Formula	Space group	Theory	Result
C26H18Se2	P-1, #2	HSE06+D3	volume of the unit cell (Z = 2) 989.0 Å³
Hg2Cd4SeS5	P3m1, #156	PBE	unit cell volume (12 atoms) 323.9 Å³
PdAu2In3Sn	P-1	PBEsol	unit cell volume (14 atoms) 304.7 Å³
SrCa3	Pm-3m, #221	SevenNet-0 (machine-learned potential)	unit-cell volume (4 atoms) 180.7 Å³